Computed values

formula	space group	method	formation energy [eV per atom]
Sr2Pd5Sn3	Ibam, #72	r2SCAN meta-GGA	-0.69